DFT results

compound & space group & system & functional & remark & result & lab value \\
\hline
Hf2Mn & C2/m & - & DFT-r2SCAN & - & Hf-5d N(E$_{F}$) per eV per Hf atom 0.71; Mn-3d N(E$_{F}$) per eV per Mn atom 0.39 & - \\
Ca2 Ga1 Pt4 Sn3 & P$\bar{4}$m2 & - & DFT-r2SCAN & - & mass per unit volume 9.97 g/cm³ & - \\
K2 O4 Ta1 Tl1 & Fmm2 & - & r²SCAN with spin–orbit coupling & - & spin-splitting energy ΔE (VB) 0.00 meV; spin splitting Δ$_{CB}$ 280 meV & - \\
B3 beryllium sulfide & - & valence-band holes & PBEsol on HSE06 bands with spin–orbit coupling & The power factor isn't converged with the carriers' mesh of wavevectors & total density-of-states effective mass at 300 K 1.4 m₀; effective DOS at 300 K 4.0 ×10¹⁹ per cm³; S (model, 1e18 cm⁻³, 300 K) 490 μV/K; modeled maximum power factor at 300 K 29 μW/(cm K²); clamped-ion dielectric permittivity ε(∞) 4.80; ε$_{s}$ 6.8 & - \\
Al4 Au1 Ca2 Pt1 & Amm2 & - & DFT-r2SCAN & - & elastic stiffness C11 121 GPa; elastic stiffness C12 70.0 GPa; elastic stiffness C13 20.9 GPa; elastic stiffness C22 165 GPa; elastic stiffness C23 44.1 GPa; elastic stiffness C33 87.3 GPa & - \\
O7 Pb3 Ru1 & Cmmm & - & DFT-r2SCAN & - & calculated E$_{gap}$ with SO coupling 0.00 eV & - \\
Cu1 Mg1 Ni1 Ti1 & F$\bar{4}$3m & - & DFT-PBEsol & without LO-TO splitting & highest-frequency Γ mode without LO–TO splitting 321 cm⁻¹ & - \\
C2 Nb4 Ni1 & Cmcm & - & DFT-r2SCAN & - & mean Bader effective charge Q$_{B}$ of Nb 1.30 e; mean Bader effective charge Q$_{B}$ of Ni -1.37 e; mean Bader effective charge Q$_{B}$ of C -1.92 e & - \\
Sr3MgO & Pm-3m & - & OFR2 & - & average volume per atom 29.3 Å³ per atom & - \\
spinel nickel germanate & - & - & r²SCAN+U & - & ∂E$_{g}$/∂p 22.6 meV/GPa; calculated band gap volume deformation potential -4.69 eV; calculated a$_{V}$ (lowest direct gap) -4.69 eV; slope of ln(magnetic moment) vs. ln(volume) 0.04; incompressibility K 208 GPa & bulk modulus 203 GPa \\
C$_{6}$H$_{22}$Br$_{4}$N$_{2}$Sn & P$\bar{1}$ & - & DFT-r2SCAN & - & electron effective mass 0.97 m₀ & - \\
Ag1 Al3 Ca4 & Pmm2 & - & DFT-r2SCAN & - & plasma energy ħω_p 3.72 eV; Fermi velocity v$_{F}$ (rms) 4.97 ×10⁵ m/s; figure of merit ρ$_{0λ}$ 19.6 ×10⁻¹⁶ Ω m²; ω$_{p}$,min 1.47 eV; ħω_p (max) 5.02 eV; resistivity scaling figure of merit ρλ for the best axis 12.5 ×10⁻¹⁶ Ω m² & - \\
C14H11FN2OS & P-1 & - & r²SCAN+rVV10 & - & E$_{hull}$ 234 meV/atom; cohesive energy per atom 5.15 eV per atom; mass per unit volume 1.45 g/cm³ & - \\
zirconium tetrafluoride & P2$_{1}$/c & F vacancy, 4e site at (0.14, 0.66, 0.52), most favorable growth conditions for the defect & r²SCAN with HSE06 band edges & - & formation energy with the Fermi level at midgap -2.39 eV & - \\
Y4C7 & P21/c & Al on C's site, site 2a at 0 0 0 & r²SCAN with HSE06 band edges & further charges may be stable & ε(3+/2+) − E$_{v}$ 0.25 eV; E$_{c}$ − ε(3+/2+) 0.05 eV; ε(2+/+) − E$_{v}$ 0.28 eV; E$_{c}$ − ε(2+/+) 0.02 eV & - \\
Au1 In1 Zr1 & F$\bar{4}$3m & B substituting for In, defect formation energy minimized over growth conditions & r²SCAN with HSE06 band edges & - & formation energy with the Fermi level at midgap 3.92 eV & - \\
Ag1 Cr1 O4 & C2/m & - & DFT-HSE06 & - & magnitude of the largest Ag magnetic moment within atomic spheres 0.52 Bohr magnetons & - \\
Ge4 La3 Ni4 & Immm & - & DFT-r2SCAN & - & interband contribution to ε$_{2}$ at 0.5 eV 59; interband contribution to ε$_{2}$ at 0.75 eV 39; interband contribution to ε$_{2}$ at 1 eV 26; interband contribution to ε$_{2}$ at 1.25 eV 20; interband contribution to ε$_{2}$ at 1.5 eV 16; interband contribution to ε$_{2}$ at 2 eV 12 & - \\
Ag6 Au2 In1 & C2/c & - & DFT-r2SCAN & - & smallest silver–silver separation d$_{min}$ 2.76 Å; first-neighbor distance r(Au–In) 2.81 Å & - \\
Mo1 Nb2 Se2 Te4 & R3m & - & r²SCAN+rVV10 & - & formation energy -0.54 eV per atom & - \\
Mo2O5 & C2/c & - & DFT-HSE06 & - & maximum local magnetic moment 1.40 Bohr magnetons; saturation magnetisation μ_0M_s 0.00 T; energy of the lowest non-ferromagnetic order relative to the ferromagnetic state -23 meV per magnetic atom & - \\
Ga1 V2 & - & slab cut parallel to the (110) plane, t ≈ 11 Å, outermost Ga atoms replaced with Sn & DFT (LDA) & - & density of states within about 0.2 eV of the Fermi energy 1.172 states/eV per atom; spin polarization P close to the Fermi level -11.24 %; largest local magnetic moment (spin contribution) 0.328 Bohr magnetons & - \\
Ba2NbVO6 & I4/mmm & - & DFT-r2SCAN & - & plasmonic FOM (−Re ε/Im ε) at 633 nm 0.00; 633 nm reflectivity 35 %; average interband ε$_{2}$ from 800 to 2500 nm 0.0; average C$_{abs}$/V of a small sphere in water (λ = 700–1350 nm) 0.096 μm² per μm³; average C$_{abs}$/V of a small sphere in water (λ = 400–700 nm) 9.8 μm² per μm³ & - \\
Ti2ZnC & P63/mmc & - & DFT-r2SCAN & - & interband contribution to ε$_{2}$ at 0.5 eV 47; interband contribution to ε$_{2}$ at 0.75 eV 43; interband contribution to ε$_{2}$ at 1 eV 26; interband contribution to ε$_{2}$ at 1.25 eV 17; interband contribution to ε$_{2}$ at 1.5 eV 16; interband contribution to ε$_{2}$ at 2 eV 12 & - \\